First-principles data

Calculations on orthorhombic BaCaHgSb2 (#36) with r²SCAN+rVV10 yield a quadrupole coupling size (Ca) of 1.19 MHz and a highest NQR line (Ca) of 0.253 MHz. Calculations on monoclinic Cs2LaBiS4 (#10) with r²SCAN+rVV10 yield a quadrupole coupling size (Bi) of 35.8 MHz and a highest NQR line (Bi) of 5.80 MHz. With r2SCAN meta-GGA, we obtain for CaSc2Ag3 (P4/mmm) a quadrupole coupling size (Sc) of 3.33 MHz and a highest NQR line (Sc) of 0.713 MHz. With r²SCAN+U, we obtain for orthorhombic Ca2BiMnO6 (#36) a quadrupole coupling size (Bi) of 328 MHz, a highest NQR line (Bi) of 54.5 MHz, a field gradient Vzz (Mn) of -1.13 ×10²¹ V/m², a field gradient's asymmetry (Mn) of 0.19, a quadrupole coupling size (Mn) of 9.02 MHz and a highest NQR line (Mn) of 2.68 MHz. Calculations on monoclinic CsK2RuCl8 (#10) with r²SCAN+rVV10 yield a quadrupole coupling size (K) of 1.79 MHz, a highest NQR line (K) of 0.907 MHz, a field gradient Vzz (Ru) of 20.6 ×10²¹ V/m², a field gradient's asymmetry (Ru) of 0.05, a quadrupole coupling size (Ru) of 229 MHz and a highest NQR line (Ru) of 68.8 MHz. With r²SCAN+U, we obtain for monoclinic RbFeBP2O8(OH) (#14) a quadrupole coupling size (B) of 0.200 MHz and a highest NQR line (B) of 0.105 MHz. Calculations on hexagonal GdNHBr (#186) with r²SCAN+rVV10 yield a quadrupole coupling size (N) of 2.09 MHz, a highest NQR line (N) of 1.57 MHz, a field gradient Vzz (H) of 3.62 ×10²¹ V/m², a field gradient's asymmetry (H) of 0.00, a quadrupole coupling size (H) of 0.250 MHz and a highest NQR line (H) of 0.188 MHz. With r2SCAN meta-GGA, we obtain for hexagonal LaPt3Al2 (#191) a quadrupole coupling size (Al) of 8.93 MHz and a highest NQR line (Al) of 2.68 MHz.